First-principles data

Task: estimate the r2SCAN, quasi-harmonic to first order result for CrGeO₄ (Cmmm).
Answer: r²SCAN orientation-averaged coefficient of linear thermal expansion at room temperature 5.5 ×10⁻⁶ K⁻¹, mean αL (r²SCAN, 300–1000 K) 6.9 ×10⁻⁶ K⁻¹, r2SCAN-calculated mean Grüneisen constant at room temperature 1.22 and isochoric temperature derivative of pressure at room temperature from r2SCAN 3.79 MPa/K